beta-CrPO₄
functional: r2SCAN+U
net magnetic moment per formula unit: 0.00 μB

Y₂CuGe₄O₁₂ (#2)
functional: r2SCAN+U
remark: the magnetic order is undecided
net magnetic moment per formula unit: 1.00 μB

MnCr2TaO8 (Cmmm)
functional: HSE06
remark: not the ground state
net magnetic moment per formula unit: 8.00 μB

CoZn (#194)
functional: WC
remark: another spin order may be lower
net magnetic moment per formula unit: 1.37 μB

Cs2PbGeCl6 (R3)
functional: r²SCAN
net magnetic moment per formula unit: 0.00 μB

NiMnAl₂O₆ (#146)
functional: r2SCAN+U
net magnetic moment per formula unit: 1.0 μB

Zr₂O₃(C₄O₄) (#65)
functional: r2SCAN+rVV10
net magnetic moment per formula unit: 0.00 μB

NaLiLa₄Co₂O₁₂ (#14)
functional: r²SCAN
net magnetic moment per formula unit: 4.0 μB

LaAuSb2 (P4/nmm)
functional: r²SCAN
net magnetic moment per formula unit: 0.00 μB

MgMoO4 (F-43m)
functional: r²SCAN
net magnetic moment per formula unit: 0.00 μB

VZr₂S₃Se₃ (#156)
functional: r2SCAN+rVV10
remark: another spin order may be lower
net magnetic moment per formula unit: 1.03 μB

RhAu (#70)
functional: OFR2
remark: another spin order may be lower
net magnetic moment per formula unit: 0.92 μB

RbPbCl₃ (#161)
functional: r2SCAN+rVV10
net magnetic moment per formula unit: 0.00 μB

KYBe₂F₈ (#155)
functional: HSE06
net magnetic moment per formula unit: 0.00 μB

SrPdIn₃ (#62)
functional: r²SCAN
net magnetic moment per formula unit: 0.00 μB

MnO (#160)
functional: HSE06
net magnetic moment per formula unit: 0.00 μB

Fe3Ru3Ag (Cm)
functional: r²SCAN
remark: the magnetic order is undecided
net magnetic moment per formula unit: 8.23 μB

BaSrRuSnO₆ (#82)
functional: PBE
remark: another spin order may be lower
net magnetic moment per formula unit: 2.00 μB

La₆NbNi (#129)
functional: r²SCAN
net magnetic moment per formula unit: 0.33 μB

ScMg2Ni (P4mm)
functional: r²SCAN
net magnetic moment per formula unit: 0.00 μB

SrCaN₄ (#123)
functional: r²SCAN
net magnetic moment per formula unit: 0.00 μB

Mn6Co13 (R-3)
functional: r²SCAN
net magnetic moment per formula unit: 44.13 μB

LiSmCu₂P₂ (#164)
functional: r²SCAN
remark: 4f moments left out
net magnetic moment per formula unit: 0.00 μB

IrCoPb₂ (#123)
functional: HSE06
remark: another spin order may be lower
net magnetic moment per formula unit: 2.35 μB